InB₃N₄ [P4̄3m]; PET-OMat-S (machine-learned potential); unit cell volume: 65.33 Å³; number of atoms in the cell: 8
WRuAl₂ [Cmcm]; PET-MAD-S 1.6 (machine-learned potential); unit cell volume: 231.5 Å³; number of formula units Z: 4
Tl₂CrCl₆ [Fm3̄m]; r2SCAN+U+rVV10; unit cell volume (Z = 4): 858.2 Å³
GdMg₅Sb₄ [P3̄m1]; r2SCAN meta-GGA; cell volume: 269.3 Å³; number of formula units Z: 1
MgZnS2 [P3m1]; DFT (PBEsol); volume of the unit cell: 83.46 Å³; number of formula units Z: 1
Pb₂ZrHfO₆ [P4/mmm]; DFT (PBE); volume of the unit cell: 145.6 Å³; number of formula units Z: 1
Y4Ga2O [P21/m]; SevenNet-l3i5 (machine-learned potential); cell volume (Z = 2): 352.1 Å³
CaBe₂P₂ [P3̄m1]; DFT (PBEsol); cell volume (Z = 1): 77.94 Å³